Crystal	Space group	Method	Remark	Result
Te₂SbAsCl₂	Cm, no. 8	r2SCAN+D3(BJ)	-	cell volume 702.7 Å³; number of formula units Z 4; volume per atom 29.28 Å³
SbPSe₄	P1̄, no. 2	r2SCAN+D3(BJ)	-	cell volume 334.3 Å³; number of atoms in the cell 12; volume per atom 27.86 Å³
Cd₃Ni₂	P3̄m1, no. 164	PET-OMat-S (machine-learned potential)	-	cell volume 89.74 Å³; number of formula units Z 1; volume per atom 17.95 Å³
Os₁₀Ta₃Zr₂Sc₅	I4/mmm, no. 139	DFT-r2SCAN	-	cell volume 656.8 Å³; number of atoms in the cell 40
WS3	Pm-3m	DFT-PBEsol	-	cell volume 99.80 Å³; number of formula units Z 1
Ga₃InP₄	P4̄m2, no. 115	GFN1-xTB (tight binding)	-	cell volume 185.2 Å³; number of formula units Z 1; volume per atom 23.15 Å³
AuLaSrSe₂S	Cmcm, no. 63	r2SCAN+rVV10	-	cell volume 615.6 Å³; number of atoms in the cell 24
Pt₂La₃CaSi₂	P1̄, no. 2	DFT-PBEsol	-	cell volume 393.8 Å³; number of formula units Z 2
CdHgSe2	P3m1	PET-OMat-S (machine-learned potential)	-	cell volume 121.5 Å³; number of atoms in the cell 4
hcp Cu	P6₃/mmc, no. 194	BEEF-vdW	-	cell volume 24.64 Å³; number of atoms in the cell 2
AlLu	Cmcm, no. 63	DFT-PBE	-	cell volume 181.1 Å³; number of atoms in the cell 8; volume per atom 22.64 Å³
ScMo2Al4	I4/mmm	HISS	-	cell volume (14 atoms) 227.4 Å³
Cu₂RbKC₄	P4/mmm, no. 123	DFT-r2SCAN	-	cell volume 379.7 Å³; number of formula units Z 2
SbTe₇S₁₆	R3̄m, no. 166	HSE06+D3	-	cell volume (hexagonal axes) 1678 Å³; number of formula units Z 3
NbTi₄C₂N₃	R3m, no. 160	PET-MAD-S 1.6 (machine-learned potential)	-	cell volume (hexagonal axes) 301.9 Å³; number of formula units Z 3
TaWSSe3	P-3m1	r2SCAN+D3(BJ)-ATM+SOC	-	cell volume 250.7 Å³; number of atoms in the cell 12
AlGa₂P₃	Cc, no. 9	DFT-PBEsol	-	cell volume 485.3 Å³; number of formula units Z 4; volume per atom 20.22 Å³
Os₃Ti₂Si	Immm, no. 71	DFT-r2SCAN	-	cell volume 666.7 Å³; number of formula units Z 8
MgCdW2O8	P2	DFT-PBEsol	-	cell volume 141.4 Å³; number of formula units Z 1
Al₄Pt₂Co	P2/m, no. 10	DFT-PBEsol	-	cell volume (Z = 2) 200.9 Å³
Cu₉Au₂Pd	P3̄m1, no. 164	r2SCAN+SOC	-	cell volume (Z = 1) 153.1 Å³
Na₂(NH₃)₃BC₃N₃	Cmc2₁, no. 36	r2SCAN+rVV10	-	cell volume (Z = 4) 927.4 Å³; volume per atom 11.04 Å³
SbVAs₂I₂	P6̄m2, no. 187	PBE+D3(BJ)	-	cell volume (6 atoms) 160.8 Å³
Ga₂PtRu	Fm3̄m, no. 225	DFT-PBEsol	-	cell volume (Z = 4) 221.9 Å³
MgCo2B2	I4/mmm	DFT-r2SCAN	-	cell volume (Z = 2) 96.00 Å³
GaMoO₃	C2/c, no. 15	DFT-HSE06	not the ground state	cell volume 515.8 Å³; number of formula units Z 8
CdZr	P4/nmm, no. 129	DFT-PBEsol	-	cell volume 84.16 Å³; number of atoms in the cell 4
Fe2NiAlC	P4/mmm	DFT-PBEsol	-	cell volume 51.29 Å³; number of formula units Z 1; volume per atom 10.26 Å³
K₄Cs₂IBr₅	Cmmm, no. 65	DFT-r2SCAN	-	cell volume (Z = 2) 1040 Å³
Ti	Pm3̄n, no. 223	rev-vdW-DF2	-	cell volume 135.7 Å³; number of atoms in the cell 8
TlKI₂	R3m, no. 160	DFT-PBEsol	-	cell volume (hexagonal axes, 12 atoms) 507.6 Å³
PdCdCl₆	R3̄, no. 148	r2SCAN+rVV10	-	cell volume (hexagonal axes, Z = 3) 537.1 Å³; volume per atom 22.38 Å³